| compound | symmetry | case | method | result |
|---|---|---|---|---|
| Sc3BO6 | Pnma, No. 62 | - | r2SCAN | theoretical density 3.70 g cm⁻³; decomposition energy ΔEd (compound minus competing phases) 32 meV per atom; atomisation energy per atom 7.06 eV/atom |
| CuPtPS2 | Cmc21 | - | r2SCAN | mean on-site interatomic force constant (IFC) for Cu 88 N/m; mean on-site interatomic force constant (IFC) for Pt 305 N/m; mean on-site interatomic force constant (IFC) for P 263 N/m; mean on-site interatomic force constant (IFC) for S 184 N/m |
| Pr5Sn3(0001) | P63/mcm, No. 193 | top layer Pr3Sn3, then 2 Pr | r2SCAN | E_vac − EF 3.5 eV |
| InSbSe | Pnma, No. 62 | - | r2SCAN+rVV10, over all directions | electron effective mass m* 0.17 m0 |
| Sc2Ni2Si | Immm | -2.25% biaxial strain in the (001) plane | HSE06 | calculated band gap Eg 0.0 eV |
| NaLiMgZrSe4 | P2/m | - | PBEsol | polycrystalline longitudinal elastic wave velocity vl 4.237 km s⁻¹; S-wave velocity of the polycrystalline material 2.444 km s⁻¹; θD^el 291.0 K |
| CaLa2Au | Cmcm, No. 63 | - | r2SCAN | average net Bader charge per Ca atom 1.15 e; average net Bader charge per La atom 0.51 e; average net Bader charge per Au atom -2.17 e |
| BaPtO2 | Cmcm | - | r2SCAN | electron effective mass m* 0.58 m0 |